Calculated properties

## Ta3W2Mo (Cmmm)
r²SCAN results
single-crystal elastic constant C11: 347 GPa
single-crystal elastic constant C12: 215 GPa
single-crystal elastic constant C13: 187 GPa
single-crystal elastic constant C22: 345 GPa
single-crystal elastic constant C23: 188 GPa
single-crystal elastic constant C33: 387 GPa